Sc2AsTe [R-3m] was studied in PBEsol + spin-orbit coupling, where its resistivity at 300 K with current parallel to a equals 18 μΩ cm and its electrical resistivity along the c axis at 300 K equals 42 μΩ cm. Y8C3OSe4 [R-3m] was studied in DFT-r2SCAN, where its resistivity at 300 K with current parallel to a equals 32 μΩ cm and its electrical resistivity along the c axis at 300 K equals 44 μΩ cm. HoRh2Ge2 [I4/mmm] was studied in DFT-r2SCAN, where its resistivity at 300 K with current parallel to a equals 41 μΩ cm and its electrical resistivity along the c axis at 300 K equals 17 μΩ cm. Within DFT-PBEsol, Pd7P3 [R-3] is found to have a resistivity at 300 K with current parallel to a of 71 μΩ cm and an electrical resistivity along the c axis at 300 K of 66 μΩ cm. Within DFT-r2SCAN, NbFeP [Pnma] is found to have a resistivity at 300 K with current parallel to a of 61 μΩ cm, a b-axis resistivity at 300 K of 39 μΩ cm and an electrical resistivity along the c axis at 300 K of 49 μΩ cm. LaHf2Ir2 [I4/mmm] was studied in DFT-r2SCAN, where its resistivity at 300 K with current parallel to a equals 36 μΩ cm and its electrical resistivity along the c axis at 300 K equals 59 μΩ cm. Within PBEsol + spin-orbit coupling, kagome LuV6Sn6 is found to have a resistivity at 300 K with current parallel to a of 68 μΩ cm and an electrical resistivity along the c axis at 300 K of 160 μΩ cm. Within PBEsol + spin-orbit coupling, Y2Ir2Cu [Immm] is found to have a resistivity at 300 K with current parallel to a of 46 μΩ cm, a b-axis resistivity at 300 K of 48 μΩ cm and an electrical resistivity along the c axis at 300 K of 44 μΩ cm. Within DFT-r2SCAN, Nb4GaC3 [P63/mmc] is found to have a resistivity at 300 K with current parallel to a of 30 μΩ cm and an electrical resistivity along the c axis at 300 K of 58 μΩ cm. Within DFT-r2SCAN, CaBi [P6_3/mmc] is found to have a resistivity at 300 K with current parallel to a of 140 μΩ cm and an electrical resistivity along the c axis at 300 K of 16 μΩ cm. La3Te2S [P-3m1] was studied in PBEsol + spin-orbit coupling, where its resistivity at 300 K with current parallel to a equals 37 μΩ cm and its electrical resistivity along the c axis at 300 K equals 31 μΩ cm. Within DFT-r2SCAN, ScAl3 [P6_3/mmc] is found to have a resistivity at 300 K with current parallel to a of 13 μΩ cm and an electrical resistivity along the c axis at 300 K of 8.6 μΩ cm. Sc2InN [P6_3/mmc] was studied in DFT-r2SCAN, where its resistivity at 300 K with current parallel to a equals 16 μΩ cm and its electrical resistivity along the c axis at 300 K equals 79 μΩ cm. Nb5B6 [Cmmm] was studied in DFT-r2SCAN, where its resistivity at 300 K with current parallel to a equals 11 μΩ cm, its b-axis resistivity at 300 K equals 12 μΩ cm and its electrical resistivity along the c axis at 300 K equals 14 μΩ cm. Within DFT-PBEsol, NaEuS2 [R-3m] is found to have a resistivity at 300 K with current parallel to a of 43 μΩ cm and an electrical resistivity along the c axis at 300 K of 250 μΩ cm.